Computed values

According to r2SCAN+rVV10, Y4Se2S [R-3m] has an electric field gradient V_zz at Se of 2.11 ×10²¹ V/m², a quadrupole asymmetry parameter for selenium of 0.00, an electric field gradient V_zz at S of 0.12 ×10²¹ V/m², a quadrupole asymmetry parameter for sulfur of 0.00, an absolute value of eQV_zz/h at the sulfur nucleus of 0.203 MHz and a highest S NQR frequency of 0.101 MHz. At the DFT-r2SCAN level, Pt2Zn3In2 [P63/mmc] shows an electric field gradient V_zz at In of -1.79 ×10²¹ V/m², a quadrupole asymmetry parameter for indium of 0.00, an absolute value of eQV_zz/h at the indium nucleus of 33.4 MHz and a highest In NQR frequency of 5.57 MHz. According to DFT-r2SCAN, bismuth oxyfluoride [Pnma] has an electric field gradient V_zz at Bi of -49.1 ×10²¹ V/m², a quadrupole asymmetry parameter for bismuth of 0.79, an absolute value of eQV_zz/h at the bismuth nucleus of 501 MHz, a highest Bi NQR frequency of 79.2 MHz, an electric field gradient V_zz at O of -4.61 ×10²¹ V/m² and a quadrupole asymmetry parameter for oxygen of 0.09. At the DFT-r2SCAN level, Ag9Zn2In [P4/mmm] shows an electric field gradient V_zz at In of -0.49 ×10²¹ V/m², a quadrupole asymmetry parameter for indium of 0.00, an absolute value of eQV_zz/h at the indium nucleus of 9.09 MHz and a highest In NQR frequency of 1.51 MHz. According to DFT-r2SCAN, Mg3Pd2AgIn3 [P-62m] has an electric field gradient V_zz at Mg of -0.59 ×10²¹ V/m², a quadrupole asymmetry parameter for magnesium of 0.89, an absolute value of eQV_zz/h at the magnesium nucleus of 2.83 MHz, a highest Mg NQR frequency of 0.762 MHz, an electric field gradient V_zz at Pd of 1.48 ×10²¹ V/m² and a quadrupole asymmetry parameter for palladium of 0.00. According to DFT-r2SCAN, Y3Mg2Cu3 [P63/mcm] has an electric field gradient V_zz at Y of -3.13 ×10²¹ V/m², a quadrupole asymmetry parameter for yttrium of 0.16, an electric field gradient V_zz at Mg of 0.22 ×10²¹ V/m², a quadrupole asymmetry parameter for magnesium of 0.00, an absolute value of eQV_zz/h at the magnesium nucleus of 1.08 MHz and a highest Mg NQR frequency of 0.323 MHz. According to DFT-r2SCAN, Pd6GaSb [P4/mmm] has an electric field gradient V_zz at Ga of -0.03 ×10²¹ V/m², an electric field gradient V_zz at Sb of 1.49 ×10²¹ V/m², a quadrupole asymmetry parameter for antimony of 0.00, an absolute value of eQV_zz/h at the antimony nucleus of 19.6 MHz and a highest Sb NQR frequency of 5.87 MHz. According to DFT-r2SCAN, Zn5Se4S [R3m] has an electric field gradient V_zz at S of -1.75 ×10²¹ V/m², a quadrupole asymmetry parameter for sulfur of 0.00, an absolute value of eQV_zz/h at the sulfur nucleus of 2.93 MHz and a highest S NQR frequency of 1.47 MHz. According to r2SCAN+U+rVV10, KCuHgCl5 [C2/c] has an electric field gradient V_zz at K of 1.20 ×10²¹ V/m², a quadrupole asymmetry parameter for potassium of 0.23, an absolute value of eQV_zz/h at the potassium nucleus of 1.74 MHz, a highest K NQR frequency of 0.880 MHz, an electric field gradient V_zz at Cu of -17.8 ×10²¹ V/m² and a quadrupole asymmetry parameter for copper of 0.02. According to DFT-r2SCAN, Fe4Rh5Pd2 [C2/m] has an electric field gradient V_zz at Pd of -2.49 ×10²¹ V/m², a quadrupole asymmetry parameter for palladium of 0.18, an absolute value of eQV_zz/h at the palladium nucleus of 39.7 MHz and a highest Pd NQR frequency of 11.8 MHz. At the DFT-r2SCAN level, Ba6Ag2As [P21/c] shows an electric field gradient V_zz at Ag of 4.57 ×10²¹ V/m², a quadrupole asymmetry parameter for silver of 0.87, an electric field gradient V_zz at As of -2.00 ×10²¹ V/m², a quadrupole asymmetry parameter for arsenic of 0.50, an absolute value of eQV_zz/h at the arsenic nucleus of 15.1 MHz and a highest As NQR frequency of 7.85 MHz. According to DFT-r2SCAN, KH3Se2O8 [P21/c] has an electric field gradient V_zz at K of -1.58 ×10²¹ V/m², a quadrupole asymmetry parameter for potassium of 0.06, an absolute value of eQV_zz/h at the potassium nucleus of 2.30 MHz and a highest K NQR frequency of 1.15 MHz. At the DFT-r2SCAN level, Sc3Co2Ni [P4/mmm] shows an electric field gradient V_zz at Co of 0.52 ×10²¹ V/m², a quadrupole asymmetry parameter for cobalt of 0.00, an absolute value of eQV_zz/h at the cobalt nucleus of 5.31 MHz, a highest Co NQR frequency of 1.14 MHz, an electric field gradient V_zz at Ni of -0.77 ×10²¹ V/m² and a quadrupole asymmetry parameter for nickel of 0.00. At the DFT-r2SCAN level, Rb2TiSi6O15 [Cc] shows an electric field gradient V_zz at Ti of 0.77 ×10²¹ V/m², a quadrupole asymmetry parameter for titanium of 0.34, an absolute value of eQV_zz/h at the titanium nucleus of 4.58 MHz and a highest Ti NQR frequency of 0.970 MHz. At the DFT-r2SCAN level, Sr6Ga2RuO12 [C2/m] shows an electric field gradient V_zz at Ga of -4.19 ×10²¹ V/m², a quadrupole asymmetry parameter for gallium of 0.30, an absolute value of eQV_zz/h at the gallium nucleus of 17.3 MHz, a highest Ga NQR frequency of 8.79 MHz, an electric field gradient V_zz at Ru of -11.5 ×10²¹ V/m² and a quadrupole asymmetry parameter for ruthenium of 0.50. According to r2SCAN+rVV10, Th6BCl15 [Im-3m] has an electric field gradient V_zz at Th of -15.8 ×10²¹ V/m², a quadrupole asymmetry parameter for thorium of 0.00, an absolute value of eQV_zz/h at the thorium nucleus of 1189 MHz, a highest Th NQR frequency of 357 MHz and an electric field gradient V_zz at B of 0.00 ×10²¹ V/m². At the DFT-r2SCAN level, WMnIr6 [P4/mmm] shows an electric field gradient V_zz at W of -2.38 ×10²¹ V/m², a quadrupole asymmetry parameter for tungsten of 0.00, an electric field gradient V_zz at Mn of -1.12 ×10²¹ V/m², a quadrupole asymmetry parameter for manganese of 0.00, an absolute value of eQV_zz/h at the manganese nucleus of 8.96 MHz and a highest Mn NQR frequency of 2.69 MHz. According to DFT-r2SCAN, Dy3Ni6Si2 [Im-3m] has an electric field gradient V_zz at Ni of 1.89 ×10²¹ V/m², a quadrupole asymmetry parameter for nickel of 0.26, an absolute value of eQV_zz/h at the nickel nucleus of 7.40 MHz, a highest Ni NQR frequency of 3.74 MHz, an electric field gradient V_zz at Si of -0.60 ×10²¹ V/m² and a quadrupole asymmetry parameter for silicon of 0.00. According to DFT-r2SCAN, Ta5Si [Cmmm] has an electric field gradient V_zz at Si of 0.86 ×10²¹ V/m² and a quadrupole asymmetry parameter for silicon of 0.19. According to DFT-r2SCAN, Sr2Cu3Ga2 [C2/m] has an electric field gradient V_zz at Sr of -7.99 ×10²¹ V/m², a quadrupole asymmetry parameter for strontium of 0.96, an absolute value of eQV_zz/h at the strontium nucleus of 59.0 MHz, a highest Sr NQR frequency of 9.05 MHz, an electric field gradient V_zz at Ga of -3.00 ×10²¹ V/m² and a quadrupole asymmetry parameter for gallium of 0.58. According to DFT-r2SCAN, ZrNbPd14 [P4/mmm] has an electric field gradient V_zz at Zr of -1.46 ×10²¹ V/m², a quadrupole asymmetry parameter for zirconium of 0.00, an absolute value of eQV_zz/h at the zirconium nucleus of 6.22 MHz, a highest Zr NQR frequency of 1.87 MHz, an electric field gradient V_zz at Nb of -2.61 ×10²¹ V/m² and a quadrupole asymmetry parameter for niobium of 0.00. At the r2SCAN+U level, CdCoPuO6 [P-31c] shows an electric field gradient V_zz at Cd of -3.14 ×10²¹ V/m², a quadrupole asymmetry parameter for cadmium of 0.00, an electric field gradient V_zz at Co of -2.12 ×10²¹ V/m², a quadrupole asymmetry parameter for cobalt of 0.00, an absolute value of eQV_zz/h at the cobalt nucleus of 21.5 MHz and a highest Co NQR frequency of 4.61 MHz. At the DFT-r2SCAN level, K5Cd3F12 [P-62m] shows an electric field gradient V_zz at Cd of 6.71 ×10²¹ V/m² and a quadrupole asymmetry parameter for cadmium of 0.39. According to DFT-r2SCAN, Ca2ScZn3 [Cmmm] has an electric field gradient V_zz at Sc of 1.41 ×10²¹ V/m², a quadrupole asymmetry parameter for scandium of 0.30, an absolute value of eQV_zz/h at the scandium nucleus of 7.51 MHz and a highest Sc NQR frequency of 1.59 MHz. At the DFT-r2SCAN level, LaMg2Zn2Ga2 [R-3m] shows an electric field gradient V_zz at La of 1.51 ×10²¹ V/m², a quadrupole asymmetry parameter for lanthanum of 0.00, an absolute value of eQV_zz/h at the lanthanum nucleus of 7.52 MHz, a highest La NQR frequency of 1.61 MHz, an electric field gradient V_zz at Mg of -0.28 ×10²¹ V/m² and a quadrupole asymmetry parameter for magnesium of 0.00. At the DFT-r2SCAN level, ReTc2N [P-6m2] shows an electric field gradient V_zz at Re of -7.37 ×10²¹ V/m², a quadrupole asymmetry parameter for rhenium of 0.00, an absolute value of eQV_zz/h at the rhenium nucleus of 346 MHz, a highest Re NQR frequency of 104 MHz, an electric field gradient V_zz at Tc of -4.92 ×10²¹ V/m² and a quadrupole asymmetry parameter for technetium of 0.00. According to DFT-r2SCAN, Ho2FeC4 [Ibam] has an electric field gradient V_zz at Fe of -7.73 ×10²¹ V/m² and a quadrupole asymmetry parameter for iron of 0.35. At the r2SCAN+rVV10 level, Cs2Cd2Po2S [C2/m] shows an electric field gradient V_zz at Cs of 5.83 ×10²¹ V/m², a quadrupole asymmetry parameter for cesium of 0.09, an absolute value of eQV_zz/h at the cesium nucleus of 0.483 MHz, a highest Cs NQR frequency of 0.103 MHz, an electric field gradient V_zz at Cd of -4.87 ×10²¹ V/m² and a quadrupole asymmetry parameter for cadmium of 0.50. According to r2SCAN+rVV10, Cs2Tm2US6 [C2/m] has an electric field gradient V_zz at Cs of -13.9 ×10²¹ V/m², a quadrupole asymmetry parameter for cesium of 0.02, an absolute value of eQV_zz/h at the cesium nucleus of 1.15 MHz and a highest Cs NQR frequency of 0.247 MHz. At the DFT-r2SCAN level, lanthanum disilicide [C2/m] shows an electric field gradient V_zz at La of -4.96 ×10²¹ V/m², a quadrupole asymmetry parameter for lanthanum of 0.56, an absolute value of eQV_zz/h at the lanthanum nucleus of 24.7 MHz and a highest La NQR frequency of 5.12 MHz. At the DFT-r2SCAN level, Y3AlTiS7 [P63] shows an electric field gradient V_zz at Y of -6.18 ×10²¹ V/m², a quadrupole asymmetry parameter for yttrium of 0.19, an electric field gradient V_zz at Al of -0.16 ×10²¹ V/m², a quadrupole asymmetry parameter for aluminum of 0.34, an absolute value of eQV_zz/h at the aluminum nucleus of 0.567 MHz and a highest Al NQR frequency of 0.166 MHz. According to r2SCAN+rVV10, Rb2CaZnAs2 [Ibam] has an electric field gradient V_zz at Rb of -4.02 ×10²¹ V/m², a quadrupole asymmetry parameter for rubidium of 0.41, an absolute value of eQV_zz/h at the rubidium nucleus of 13.0 MHz, a highest Rb NQR frequency of 6.66 MHz, an electric field gradient V_zz at Ca of 3.43 ×10²¹ V/m² and a quadrupole asymmetry parameter for calcium of 0.04.